Simulation summary

r2SCAN+rVV10 with HSE06 band edges gives a Eu_Cd center in CdZnSe2 (I-42d, tetragonal) a zero-phonon line (ZPL) for electron capture at q = +1 of 1.28 eV, a relaxation energy for electron capture in charge state +1 of 0.13 eV, a free-to-bound emission peak (radiative electron capture, initial q = +1) of 1.15 eV and an emission FWHM at 300 K for electron capture in charge state +1 of 0.19 eV.
HSE06 predicts that the (100) Mg3ZnO4 surface (Pm-3m, cubic) (Mg2O2 termination above MgZnO2, from the bulk band edges) has a conduction band minimum below the vacuum level of 1.00 eV.
r²SCAN predicts that HfPdAu (C2/m, monoclinic) has a DOS at the Fermi level (SOC included) of 0.31 per eV per atom.
HSE06 predicts that a H_i center in α-aluminum trifluoride has a zero-phonon transition energy for hole capture by the q = 0 defect of 6.86 eV, a Franck–Condon shift for hole capture at charge 0 of 5.22 eV, an Eem (radiative h⁺ capture, initial charge 0) of 1.65 eV and a PL FWHM (300 K, hole capture, initial charge 0) of 1.29 eV.
r2SCAN+U gives Na3VSi4O11·H2O (P-1, triclinic) a formation energy of -2.60 eV atom⁻¹.
r2SCAN+rVV10 gives Fm-3m TaN(100) on R3m Ga3PO7(11-20) a shortest interfacial contact distance of 1.86 Å.
HSE06 + SOC gives Ga3AsS3 (Cm, monoclinic) a largest principal value of the undoped σ/τ tensor at 900 K of 0.00020 ×10¹⁸ per Ω m s, a σ/τ (no doping, second principal direction, T = 900 K) of 0.00010 ×10¹⁸ per Ω m s and a smallest eigenvalue of the σ/τ tensor at zero doping and 900 K of 4e-05 ×10¹⁸ per Ω m s.
r²SCAN predicts that YbCu2 (P6_3/mmc, hexagonal) has a theoretical energy band gap of 0.00 eV.
r2SCAN+rVV10 predicts that Cs2AcPuS4 (P2/m) has a hull distance of 14 meV/atom, a crystal binding energy relative to isolated atoms of 4.73 eV atom⁻¹, a mass density of 5.53 g/cc and a formation energy with SOC of -2.047 eV atom⁻¹.
r²SCAN predicts that Ag3Cd2RuO6 (C2/m, monoclinic) has a 2p orbital population per O atom (occupied states) of 5.1 and a DOS-weighted average of E − E_VBM over occupied O 2p states of -3.22 eV.
GGA-PBEsol gives BaMg2P2O8 (R-3) a bulk modulus B of 73 GPa.
r2SCAN+rVV10 gives RbNa2Tl3Cl6 (C2/m, monoclinic) an atomic volume of 28.9 Å³/atom.
r²SCAN predicts that wurtzite copper(I) hydride has an effective mass of holes in the a–b plane of 0.61 mₑ and a hole effective mass along the c axis of 0.39 mₑ.
HSE06 predicts that LaAuOTe (Cmme, orthorhombic) has a high-frequency relative permittivity of 7.86, a refractive index n of 2.80, a double refraction of 0.219, a below-bandgap Fresnel reflectance of 0.225 and an electronic contribution to the polarizability of 15.4 Å³ per formula unit.
r2SCAN+rVV10 predicts that R-3m Bi(0001) deposited on Fm-3m TaN(100) has a W_sep of 0.819 J/m2, a shortest interfacial contact distance of 2.92 Å and a Φ(Bi) − Φ(TaN) of 0.945 eV.
r²SCAN gives ScNiIn (P-62m, hexagonal) a wavelength of the dip in R(λ) of 700 nm and a reflectance at the dip minimum of 52 %.
LDA gives Hf2PSe2 (R-3m, rhombohedral) a DOS near EF (about ±0.2 eV) of 0.294 states/eV per atom.
r2SCAN with HSE06 band edges gives a F_S center in Ag3Cu3P2S8 (P1, triclinic) (position 1a, x/a = 0.4, y/b = 0.5, z/c = 0.78) a (+1/−1) thermodynamic transition level above the valence band edge of 1.25 eV and a (+1/−1) thermodynamic transition level below the conduction band edge of 1.08 eV.
r²SCAN predicts that Sr2OsZnO6 (C2/m, monoclinic) has a magnetic moment per atom of 0.20 μ_B/atom.
r²SCAN predicts that RaPtPoO6 (P312, trigonal) has an energy separation between the two highest valence bands of 0.06 eV.
r²SCAN predicts that FeGa3 (P42/mnm) has an elastic compliance sum S11 + S12 at 0 K of 4.91 1/TPa, a 0 K compliance matrix element S13 of -2.49 1/TPa and a 0 K compliance matrix element S33 of 8.84 1/TPa.
r2SCAN+rVV10 predicts that RbLiBeTe2 (I-4m2, tetragonal) has an in-plane (ab) electron effective mass of 0.29 mₑ and an electron effective mass along c of 1.0 mₑ.
r²SCAN predicts that Sr2Sn3 (Immm, orthorhombic) has an average Bader volume per Sr atom of 22.0 Å^3 and an average Bader volume per Sn atom of 40.0 Å^3.
r2SCAN with HSE06 band edges gives the WN/CdTe(001) contact (remark: this method failed its lab check) an Ec − EF at the interface of 0.27 eV and an EF − Ev at the interface of 0.97 eV.
r2SCAN+rVV10 predicts that BaCaNi (P2_1/m, monoclinic) (+2% strain applied along the [100] axis) has a strain energy of 0.562 meV/atom and a uniaxial stress (tension positive) of 0.255 GPa.
LDA predicts that NbIrSi (F-43m, cubic) (using the NbIrGe cell parameters) has a bulk modulus B of 198 GPa.
r2SCAN+rVV10 gives Fm-3m PtIn2(110) deposited on P-3m1 Rb2PtC2(11-20) a shortest interfacial contact distance of 2.54 Å and an interface dipole Δ of 2.15 eV.
r²SCAN predicts that Mn3Pd12Sn (P4/mmm) has a 3d orbital population per Mn atom (occupied states) of 5.4, an occupied Mn 3d band center relative to the Fermi level of -2.87 eV, a 4d orbital population per Pd atom (occupied states) of 9.4, an occupied Pd 4d band center relative to the Fermi level of -2.67 eV, a 5s orbital population per Sn atom (occupied states) of 1.4 and an occupied Sn 5s band center relative to the Fermi level of -7.69 eV.
r2SCAN+U predicts that Ni2Rh3O8 (R-3m, rhombohedral) has an elastic shear modulus of 46 GPa and a Young modulus of 121 GPa.
r²SCAN predicts that MgV2Ru3 (P4/mmm) has an absolute value of eQV_zz/h at the vanadium nucleus of 2.00 MHz and a position of the highest-frequency peak in the vanadium NQR spectrum of 0.428 MHz.
r²SCAN predicts that the (101) Sc4As2O surface (I4/mmm, tetragonal) has a r²SCAN adsorption energy E_ads of molecularly adsorbed NH3 of -1.09 eV.
LDA predicts that SrCa2Te3 (P-3m1, trigonal) has a hole effective mass (harmonic mean over directions) of 0.299 mₑ, a modulus of rigidity (Hill average) of 26.04 GPa, a Hill-averaged Young's modulus of 64.99 GPa, a single-crystal elastic constant C11 of 75.39 GPa and a single-crystal elastic constant C12 of 22.30 GPa.